Q: What does r²SCAN give for MoRb2As2O9 [#2]?
A: The elastic constant C24 is -0.5 GPa, the elastic constant C25 is 4.8 GPa, the elastic constant C26 is 7.6 GPa, the elastic constant C34 is 1.9 GPa, the elastic constant C35 is 10.5 GPa and the elastic constant C36 is -1.5 GPa.

Q: What does r²SCAN with HSE06 band edges give for a F dopant on a S site in ZnS [#156] (Wyck. 1a, frac. coords. 0 0 0.34, most defect-favoring growth limit)?
A: The energy of formation for net charge +1 with the electron chemical potential at the VBM is -0.71 eV and the energy of formation for net charge -1 with the electron chemical potential at the VBM is 4.34 eV.

Q: What does r²SCAN give for La2OSeF2 [P63/m] (at 600 K)?
A: The 50% quantile of the κL-weighted phonon frequency distribution is 53 cm⁻¹ and the 90% quantile of the κL-weighted phonon frequency distribution is 129 cm⁻¹.

Q: What does r²SCAN+rVV10 give for ZrU2K2S6 [#12]?
A: The electric field gradient (EFG) Vzz at potassium nuclei is -1.70 ×10²¹ V/m², the EFG asymmetry (K) is 0.08, the absolute value of the nuclear quadrupole coupling constant of potassium is 2.47 MHz, the highest nuclear quadrupole resonance frequency of potassium is 1.24 MHz, the electric field gradient (EFG) Vzz at zirconium nuclei is -1.03 ×10²¹ V/m² and the EFG asymmetry (Zr) is 0.51.

Q: What does r²SCAN give for Bi2Ge3O9 [#176]?
A: The ion-clamped dielectric constant is 3.73, the ε_ionic is 7.02, the refraction index is 1.93, the optical birefringence is 0.042, the sub-bandgap reflectance is 0.101 and the αe is 23.9 Å³ per formula unit.

Task: estimate the r²SCAN+U result for Co4Cs7F15 [#14].
Answer: average volume per atom 19 A^3/atom

Q: What does r²SCAN give for Al4CuPtCaSr [#5] (Amm2 ordering)?
A: The mean density of states in a window of roughly ±0.4 eV centred on EF is 0.402 states/eV per atom.

Task: estimate the r²SCAN+rVV10 result for C7H4BrN3O2 [P21/c].
Answer: ΔEf 0.0 eV atom⁻¹

Task: estimate the PBEsol+DMFT at 600 K result for V4La2Li3O12 [#131] (double counting: following, bands: pbesol, kelvin: 600).
Answer: magnetic-ion character at the poorer band edge in DMFT, set to 0 if gapless or if a wide band determines the gap 0.00 %

Task: estimate the rVV10 result for ZrSSe [#164].
Answer: lowest Γ-point phonon frequency excluding acoustic modes (imaginary reported as negative) 26.70 cm⁻¹

Q: What does r²SCAN give for NiCo3 [#221]?
A: The ε1 at 633 nm is -9.6 and the Im(ε) at 633 nm is 17.

Task: estimate the r²SCAN+rVV10 result for Tl4CsSb2 [#65].
Answer: mean atoms-in-molecules (AIM) basin volume for Cs 37.0 Å3, mean atoms-in-molecules (AIM) basin volume for Tl 32.4 Å3 and mean atoms-in-molecules (AIM) basin volume for Sb 38.6 Å3

Q: What does TM give for Ru4UB [#191]?
A: The mean density of states in a window of roughly ±0.4 eV centred on EF is 1.275 states/eV per atom, the spin polarization near EF is 14.68 % and the highest spin magnetic moment among all atomic sites is 1.775 μ_B.

Task: estimate the DFT-LDA result for AlCu7 [#139] (remark: doubtful: it includes the strain energy of another functional's geometry).
Answer: ΔEf -0.1 eV atom⁻¹

Q: What does r²SCAN+rVV10 give for the (100) surface plane of CdMg2TeSe2 [#36] (CdTe termination above MgSe, from the bulk band edges)?
A: The conduction band minimum below the vacuum level is 3.9 eV.

In the lab, InMg2 (P-62m) shows a band gap of 0 eV (a metal, no gap).
Q: What does r²SCAN give for InMg2 [#189]?
A: The calculated electronic band gap is 0.0 eV.